Calculated properties

formula & space group & case & method & remark & result \\
\hline
BaInO6Re & P-31c & - & r2SCANh & - & theoretical band gap 2.72 eV \\
HgCdTeSe & R3m & holes & r2SCAN+SOC & The undoped crystal's own electrons and holes change the coefficient by 10 μV/K or more up to 10¹⁹ per cm³ at 300 K, up to 10¹⁹ at 600 K and up to 10²⁰ at 900 K, and the second set's often at heavier doping and lower temperature too. Those values, of which some even have their sign reversed, hang on the overlap, and on giving electrons and holes the same relaxation time. r2SCAN can close a real gap. HSE06 gives these bands a gap of 0.10 eV & highest power factor over relaxation time (300 K) 3.4 ×10¹⁰ W/(m K² s); highest power factor over relaxation time (600 K) 9.5 ×10¹⁰ W/(m K² s); highest power factor over relaxation time (900 K) 17 ×10¹⁰ W/(m K² s) \\
AsCuGa2Te2 & I-4m2 & temperature: 600 K & r2SCAN+rVV10 & - & cubic forces at classical thermal displacements percent of harmonic 27; four phonon percent of heat carrying phonons scattering 23; tunnelling percent of conductivity 2 \\
LaZnSi & P-6m2 & +3% biaxial strain in the (0001) plane & DFT-r2SCAN & - & lattice constant a 4.336 Å; lattice constant c 4.340 Å; density 5.461 g/cm³; mean distance to the nearest neighbour 2.773 Å; shortest distance from La to its first shell of neighbours 3.313 Å; longest distance from La to its first shell of neighbours 3.313 Å \\
Nb4GeSn3 & P-43m & - & PET-OMat-S (machine-learned potential) & - & formation energy 1.20 eV/atom \\
alpha-quartz-type AsBO4 & - & - & DFT-r2SCAN & without LO-TO splitting & highest zone-center phonon frequency 1115 cm-1 \\
Fd-3m ZnGa2O4(111) on R-3m CuInO2(01-12) & - & - & r2SCAN+rVV10 with HSE06 band edges & - & valence offset (film less substrate) -2.20 eV; conduction offset (film less substrate) 0.53 eV \\
In2La & Imma & - & DFT-r2SCAN & - & rms displacement along one axis at 0 K (La) 0.038 Å; rms displacement along one axis at 0 K (In) 0.043 Å \\